Computed values

Compound  Symmetry  Method  Result  experimental value
K2NaFeO3  Cmme  DFT-r2SCAN  computed minimum direct energy gap 2.67 eV  -
chalcopyrite LiInTe2  -  DFT-PBE  computed minimum direct energy gap 1.39 eV  band gap 1.46 eV (chalcopyrite)
CsSbO2  Pbcm  DFT-HSE06  computed minimum direct energy gap 4.09 eV  -
NaYW2O8  I-4  DFT-HSE06  computed minimum direct energy gap 5.46 eV  -
o-LiMnO2  -  DFT-HSE06  computed minimum direct energy gap 3.56 eV; D_calc 4.25 g/cm3  density 4.2 g/cm³ (orthorhombic)
RbKSr2F6  Pmc21  DFT-r2SCAN  computed minimum direct energy gap 7.10 eV  -
KB3O5  Pmc2_1  DFT-HSE06  computed minimum direct energy gap 5.86 eV; D_calc 1.77 g/cm3  -
RbAu  Pm-3m  DFT-HSE06  computed minimum direct energy gap 1.62 eV  -
LiTl2YF6  Fm-3m  DFT-HSE06  computed minimum direct energy gap 5.49 eV  -
LiSnN  R3m  DFT-HSE06  computed minimum direct energy gap 2.52 eV  -
ScAlF6  R-3  DFT-HSE06  computed minimum direct energy gap 9.53 eV  -
Ba(SeH)2  P212121  DFT-HSE06  computed minimum direct energy gap 4.15 eV  -